Computed values

rhombohedral germanium triphosphide (GeP3) (#166), n-type carriers; r²SCAN with spin–orbit coupling (remark: The undoped crystal's own electrons and holes change the coefficient by 10 μV/K or more up to 10²¹ per cm³ at 300 K, up to 10²¹ at 600 K and up to 10²¹ at 900 K, and the second set's often at heavier doping and lower temperature too. Those values, of which some even have their sign reversed, hang on the overlap, and on giving electrons and holes the same relaxation time. r2SCAN can close a real gap. HSE06 gives these bands no gap); Seebeck coefficient α for a doping density of 1e+18/cm³ at 600 K: 6 μV/K; Seebeck coefficient α for a doping density of 1e+19/cm³ at 600 K: 6 μV/K; Seebeck coefficient α for a doping density of 1e+20/cm³ at 600 K: 6 μV/K; Seebeck coefficient α for a doping density of 1e+21/cm³ at 600 K: 7 μV/K
Ti4TaRh5 (P4/mmm); DFT-r2SCAN; elastic stiffness C11: 335 GPa; elastic stiffness C12: 125 GPa; elastic stiffness C13: 170 GPa; elastic stiffness C33: 312 GPa; elastic stiffness C44: 66.2 GPa; elastic stiffness C66: 50.5 GPa
M'-yttrium orthotantalate (#13), Mg_Y center; DD-RSH-CAM; (+3/+2) defect level above the top of the valence band: 1.20 eV; (+3/+2) defect level below the bottom of the conduction band: 5.73 eV
trigonal MoZrTa2P4 (#156); DFT (LDA); formation energy from the elements: -1.02 eV atom⁻¹
orthorhombic RuNbP (#62), (001) surface, 14.3 Å thick; DFT-r2SCAN; work function Φ: 3.96 eV
monoclinic NaCaSiO4H (#4); DFT-r2SCAN; wavenumber of the most intense Raman band: 2477 1/cm; percentage of the total Raman spectral area in the strongest line: 29; Raman efficiency of the strongest peak: 28 ×10⁻⁹ per cm per sr; differential Raman cross section per unit volume summed over all lines: 97 ×10⁻⁹ per cm per sr; mean optical dielectric constant: 2.63
Nb2OTe2 (P4/mmm); r²SCAN+rVV10; atomic volume: 28.4 A^3/atom
fluorite-type PtSn2 (Fm-3m), (311) surface, 5.8 Å film; DFT-r2SCAN; density of electronic states g(E) within roughly 0.2 eV on either side of the Fermi level: 0.421 states/eV per atom
orthorhombic Pt2Y3Si3 (#63); DFT-r2SCAN; elastic stiffness C11: 231 GPa; elastic stiffness C12: 80.7 GPa; elastic stiffness C13: 69.1 GPa; elastic stiffness C22: 204 GPa; elastic stiffness C23: 56.6 GPa; elastic stiffness C33: 184 GPa
monoclinic Ga2PdLa2 (#12); DFT-r2SCAN; Re(ε) at 633 nm: 0.00; imaginary part of the dielectric function at 633 nm: 24
rhombohedral Ga3O7P (#160), Zn_Ga center, in the growth regime where the defect forms most readily; r²SCAN with HSE06 band edges (remark: further charges may be stable); formation energy at the VBM for charge state 0: 1.96 eV; formation energy at the VBM for charge state -1: 3.83 eV
Sc5Ir4Al (P4/mmm); DFT-r2SCAN; principal EFG component V_zz at the Al site: 0.88 ×10²¹ V/m²; asymmetry parameter of the electric field gradient at Al: 0.00; Al quadrupolar coupling constant C_Q (absolute value): 3.11 MHz; Al NQR frequency ν_NQR (highest line): 0.932 MHz
rhombohedral TiSi6C7 (#160); DFT-r2SCAN; atomic volume: 10.7 A^3/atom
monoclinic C3H5F5O2S (#14); r²SCAN+rVV10; electron effective mass for density of states calculations: 3.4 m_e; 300 K effective density of conduction-band states N_C: 1.6e+20 cm⁻³; E_CB2 − E_CB1: 0.00 eV; m_h* (DOS): 28 m_e; valence band effective density of states N_v at 300 K: 3.8e+21 cm⁻³; energy separation ΔE to the next valence band: 0.00 eV
Ca2AgZn5 (Cmcm); DFT-r2SCAN; hyperbolic window width: 0.00 eV; ⟨ε_2^inter⟩ (800–2500 nm): 54
SrAg3Bi2 (C2/m); r²SCAN+rVV10; electronic density of states N(E_F) with SO coupling: 0.23 per eV per atom
CeAgVO5 (C2/c); DFT-HSE06; calculated bandgap energy: 3.19 eV
monoclinic Ag4SF4 (#12); DFT-r2SCAN; atomic volume: 16.0 A^3/atom
LaCu3Rh4O12 (Im-3); DFT-r2SCAN; energy above the convex hull: 0.0 meV/atom; atomization energy per atom: 4.84 eV atom⁻¹; calculated density: 7.50 g/cm^3
CdGaAsSe (R3m), on the lattice of CdInAsSe; DFT-PBEsol (remark: without LO-TO splitting); highest Γ-point phonon frequency: 200 1/cm
stannite HgCu2GeS4 (#121); DFT-HSE06; lattice thermal conductivity along the most conductive direction at 300 K from the Boltzmann transport equation with HSE06: 2.57 W/m·K
orthorhombic InBiTe (#62), T/K = 600; r²SCAN+rVV10; phonon frequency at 50% of cumulative κ_lat (grain size 100 nm): 28 1/cm; phonon frequency at 90% of cumulative κ_lat (grain size 100 nm): 52 1/cm
rhombohedral V2Nb2BaO11 (#166), neutral v_O center, O-rich growth conditions, 6c site at fractional coordinates (0, 0, 0.34); DFT-r2SCAN; change in total magnetic moment: 0.0 μ_B
Ge5Si4C (Imm2); GFN1-xTB (tight binding); density of electronic states g(E) within roughly 0.2 eV on either side of the Fermi level: 0.054 states/eV per atom